1. Ti8CoCu3 (space group P4/mmm): r2SCAN interstitial electron count per f.u. 0.58
2. Y$_{3}$CAs (space group Cmcm, No. 63): r2SCAN interstitial electron count per f.u. 0.12
3. Sc$_{12}$TiAl$_{3}$ (space group P4/mmm, No. 123): r2SCAN interstitial electron count per f.u. 0.80
4. Sc8Cu2In (space group C2/m): r2SCAN interstitial electron count per f.u. 0.15
5. Sc5P3 (space group P63/mcm): r2SCAN interstitial electron count per f.u. 0.33